| Compound | Space group | Case | Method | Remark | Result |
|---|---|---|---|---|---|
| ordered MgTe₀.₅Se₀.₅ | Cm | substitutional fluorine on the tellurium site, site 2a at 0.43 0 0.8 | r²SCAN+rVV10 with HSE06 band edges | - | emission width at 300 K (hole capture at charge 0) 0.60 eV |
| lutetium lead iodide Lu₂PbI₂ | R3̄m | -2.25% biaxial strain in the (0001) plane | r²SCAN+D3(BJ) | - | lowest optical phonon at the zone centre (negative if imaginary) 56.53 cm⁻¹ |
| yttrium boride Y₇B₃ | R3̄m | - | r2SCAN meta-GGA | - | largest atomic moment 0.48 μB; magnetisation 0.09 T; size of the spin polarisation at Fermi level 4 % |
| LaMgNiAl | Amm2 | - | r2SCAN meta-GGA | - | interband ε2 (3 eV) 13; interband ε2 (5 eV) 5.9 |
| AuSn intermetallic | Pnma | - | r2SCAN meta-GGA | - | phonon energy below which half of the resistivity at 77 K lies 6.5 meV |
| RhInSn₃ intermetallic | C2/m | - | r2SCAN meta-GGA | - | width of hyperbolic range 0.00 eV; mean interband ε2 from 800 to 2500 nm 45 |
| Fe₂NiAl intermetallic | Immm | - | r2SCAN meta-GGA | - | nearest neighbours (Ni–Al) 2.45 Å; nearest neighbours (Fe–Fe) 2.46 Å |
| Sn₈Bi intermetallic | I4/mmm | - | r2SCAN meta-GGA | - | resistivity times mean free path along worst axis 8.72 ×10⁻¹⁶ Ω m² |
| beryllium cadmium selenide BeCdSe₂ | Pna2₁ | - | r2SCAN meta-GGA | - | volume 22.2 Å³/atom |
| ordered MoS₀.₅Se₁.₅ | - | substitutional chlorine on the selenium site (site 2 of 3) in a sheet, 1 in 18 | HSE06 hybrid DFT | doubtful: the k-mesh, or the interpolation on it, may be too coarse | calculated widest gap near the Fermi level 1.751 eV |
| In2SbAs | P4/mmm | 1 + 1 superlattice | r2SCAN meta-GGA | - | density 6.875 g/cm³; mean distance to the nearest neighbour 2.946 Å; lattice constant a 4.181 Å; lattice constant c 5.891 Å; mean distance from As to its 6 nearest neighbours 2.953 Å; mean distance from Sb to its 6 nearest neighbours 2.953 Å |
| aluminum phosphide (111)A covered by hexagonal zinc sulfide (0001)B [4H polytype] | - | - | r²SCAN+rVV10 | - | work of separation 2.49 J/m²; shortest distance across 2.28 Å; interface dipole 0.614 eV |
| SrPd(SeO3)2 | C2/c | at 300 K | r2SCAN meta-GGA | - | frequency below which heat is carried (50%) 46 cm-1; frequency below which heat is carried (90%) 174 cm-1 |
| zirconium rhodium antimonide ZrRhSb | F4̄3m | - | HSE06 hybrid DFT | - | electronic permittivity 14.2; refractive index 3.77; birefringence 0.000; reflectance below the gap 0.337; electronic polarisability 12.1 Å³ per formula unit |
| Sr2CaPt4Sb3 | P-4m2 | - | r2SCAN meta-GGA | - | states at Fermi level with spin-orbit coupling 0.45 per eV per atom |
| cotunnite-type strontium hydride | - | - | derived from diffusion Monte Carlo on cohesion (with LDA's fixed nodes) and from the RPA on formation and cohesion (on r²SCAN's orbitals) | - | shortfall of the RPA's cohesive energy 0.09 eV per atom |
| K3ScCr2Se6 | C2/m | - | r2SCAN meta-GGA | - | quadrupole coupling size (Cr) 0.443 MHz; highest NQR line (Cr) 0.224 MHz |
| Ga₃Li₄Si₃O₁₂Cl | P4̄3n | at 600 K | r2SCAN meta-GGA | - | lattice thermal conductivity 3.7 W/(m K); isotopically pure lattice thermal conductivity 3.7 W/(m K); lattice thermal conductivity in 100 nm grains 2.6 W/(m K); lattice thermal diffusivity 1.3 mm²/s; isochoric heat capacity 2.76 MJ/(m³ K); heat capacity weighted anharmonic linewidth percent of frequency 4.2 |
| lanthanum neodymium aluminum oxide LaNdAl₂O₆ | Imm2 | - | r2SCAN meta-GGA | 4f levels left out | energy above hull 3 meV/atom; density 6.68 g/cm³ |
| amorphous Ti57Zr23Pb20 oxide | - | - | r²SCAN+rVV10 | a learned potential made the glass; this method failed its lab check; its conductivities tend to be low | Allen-Feldman thermal conductivity (600 K) 1.03 W/(m K) |
| rubidium neodymium yttrium oxide Rb₃Nd₂YO₆ | C2/m | - | r2SCAN meta-GGA | - | electron effective mass 0.63 m_e |
| ordered GaSe₀.₆₂₅S₀.₃₇₅ | P3m1 | neutral selenium vacancy (site 4 of 5), 48-atom cell | DFT-LDA | - | calculated widest gap near the Fermi level 0.547 eV; calculated gap between filled and empty levels 0.547 eV |
| NbNiRhIn | F-43m | - | r2SCAN meta-GGA | elastically unstable | density 9.89 g/cm³ |
| InGaZnO₄ (IGZO) | P2/m | vacancy–zinc defect pair (V_O–Zn_Ga), an ordered alloy | PBE0 | - | binding energy (positive if they attract) (Zn_Ga(-1) + v_O(+2) → Zn_Ga–v_O(+1)) 1.05 eV; binding energy (positive if they attract) (Zn_Ga(-1) + v_O(0) → Zn_Ga–v_O(-1)) 0.23 eV |